Computed values

With DFT-PBEsol, we obtain for Ni substituting for N (Ni(N)) in pyrite-type GeN2 (1 in 16) a net spin moment of the cell of 1 μB and a largest spin moment on one atom of 0.335 μB.
With DFT-r2SCAN, we obtain for a neutral O vacancy defect (Vac(O)) (2-fold site) in α-ferrous sulphate (36-atom cell) a net spin moment of the cell of 24 μB and a largest spin moment on one atom of 3.552 μB.
With r2SCAN+rVV10, we obtain for a substitutional Li atom (Li(C)) in rhombohedral graphite (carbon) (1 in 50) a net spin moment of the cell of 3 μB and a largest spin moment on one atom of 0.378 μB.
Calculations on Zn substituting for Ni (Zn(Ni)) in AlNiPdRh in F-43m (1 in 8) with AM05 (remark: doubtful) yield a net spin moment of the cell of 5.195 μB.
Calculations on a neutral Sr vacancy defect (Vac(Sr)) in LiPSr in P4/nmm (24-atom cell) with vdW-DF-cx (remark: doubtful) yield a net spin moment of the cell of 0.170 μB and a largest spin moment on one atom of 0.021 μB.
With DFT-PBEsol, we obtain for C substituting for O (C(O)) in spinel magnesium orthogermanate (1 in 32) a net spin moment of the cell of 2 μB.
Calculations on a neutral S vacancy defect (Vac(S)) (next to 3 Zr) in ordered Hf0.5Zr0.5S0.5Se1.5 in P3m1 (48-atom cell) with rVV10 (remark: doubtful: the moment doesn't fit the electron count, so bands are partly filled on this k-mesh) yield a net spin moment of the cell of 1.05 μB and a largest spin moment on one atom of 0.118 μB.
With DFT-HSE06, we obtain for a neutral As vacancy (site 4 of 5) in GaAl7P3As5 in Pm (32-atom cell) (remark: doubtful) a net spin moment of the cell of 1 μB.